Computed values

formula, symmetry, case, method, remark, mean carrier speed at the Fermi energy [10⁵ m/s]
Nb2MoRu, "P4/mmm, tetragonal", -, DFT-PBEsol, doubtful, 3.731
Sn3Ga, "Pm-3m, cubic", at the lattice parameters of Cu3Ga, DFT (LDA), doubtful, 14.25
ScBi, "Pm-3m, cubic", -, DFT-PBEsol, doubtful, 3.023
PbSiC2, "Pmm2, orthorhombic", -, DFT (LDA), doubtful, 6.679
hcp Co, -, "ε_[1-100] = +2%, uniaxial", DFT (r2SCAN), doubtful, 3.623
PtRhIn2, P4/mmm, -, r²SCAN+rVV10+SOC, doubtful, 7.349
InBi, "P-6m2, hexagonal", "+2% uniaxial deformation along [0001], cell otherwise fixed", DFT (r2SCAN), -, 9.802
Hf2MnRh, "P4/mmm, tetragonal", -, DFT (r2SCAN), doubtful, 4.409
ScNi2Zn, "P4/mmm, tetragonal", -, hybrid DFT (HSE06), doubtful, 7.428
InSn, Pm-3m, -, hybrid DFT (HSE06), -, 15.39
Zr2ReRh, P4/mmm, on the lattice of Zr2FeRh, LAK, doubtful, 4.918
Ni2CuGa, "P4/mmm, tetragonal", -, DFT-PBEsol, doubtful, 3.618
AuSnAs, "P3m1, trigonal", -, DFT-PBEsol, doubtful, 9.792
MgSc2Rh, "P4/mmm, tetragonal", -, DFT-PBEsol, doubtful, 2.972
PtCuAl2, "P-6m2, hexagonal", -, hybrid DFT (HSE06), doubtful, 9.335
RbAs, "Cmcm, orthorhombic", at the lattice parameters of CsAs, DFT (LDA), doubtful, 4.394